Simulation summary

Crystal; Space group; Case; Functional; Remark; Formation energy [eV/atom]
hexagonal Laves phase LaOs2; -; -; DFT-HSE06; -; 0.0
Ag2ZnGeS3Te; Cm, no. 8; -; DFT-PBEsol; -; -0.3
MoP2; P6_3/mmc, no. 194; NSP calculation; r2SCAN+rVV10; -; -0.5
H2As2ZrO6; P-3, no. 147; -; r2SCAN+D3(BJ); -; -1.7
Ba5RhP; P21/m; -; r2SCAN+rVV10; -; -0.5
Mg2Au4GaSn; R-3m, no. 166; -; DFT-r2SCAN; -; -0.3
Ti3InN; C2/m, no. 12; -; DFT-r2SCAN; -; -0.9
K2LiVBr6; C2/m; -; r2SCAN+U+rVV10; -; -1.6
LiYCo12Ni8AlB6; F-43m, no. 216; -; DFT-r2SCAN; -; -0.2
YHfTaO6; P4_2nm, no. 102; -; BLYP; doubtful: it includes the strain energy of another functional's geometry; -3.5
Y3MoC3; Cmcm, no. 63; -; DFT-r2SCAN; -; -0.5
Y2FeCu; Amm2; -; DFT-r2SCAN; -; 0.0
RbIrSe2; R-3m, no. 166; -; rSCAN; doubtful: it includes the strain energy of another functional's geometry; -0.7
Ni2Pd5; I4/mmm, no. 139; -; DFT-r2SCAN; -; 0.0
Rh3Al5; Cmm2, no. 35; -; DFT-HSE06; doubtful: it includes the strain energy of another functional's geometry; -0.8
SrAgBrCl2; P21/m; -; r2SCAN+rVV10; -; -1.8